Calculated properties

cadmium sulphide (CdS) (No. 160) | r2SCAN+rVV10 | C$_{11}$ 85.7 GPa | C$_{12}$ 55.2 GPa | C$_{13}$ 47.6 GPa | C$_{33}$ 94.6 GPa | C$_{44}$ 13.8 GPa | C$_{14}$ 1.5 GPa
Ta-Nb-Mo compound Ta$_{4}$NbMo (No. 38) | LDA | calculated E$_{g}$ 0.00 eV